Compound, Space group, Case, Functional, Result
FeNi2AuN, #123, -, DFT-r2SCAN, density ρ 11.3 g cm⁻³
Dy2CdGe2, P4/mbm, electrons, DFT-HSE06, (S²σ/τ)_max at T = 300 K 0.0019 ×10¹⁰ W/(m K² s)